{"formula": "hexagonal BN", "case": "vacant boron site complexed with a vacant nitrogen site", "xc": "DFT-HSE06", "remark": "v_B can rearrange into a lower defect", "binding energy (positive if they attract) (Fermi level at mid-gap) [eV]": 5.41, "binding energy (positive if they attract) (between neutral defects) [eV]": 6.43}
{"formula": "La3MgAl", "sg": "Cmcm", "xc": "DFT-r2SCAN", "quadrupole coupling size (Al) [MHz]": 0.975, "highest NQR line (Al) [MHz]": 0.283}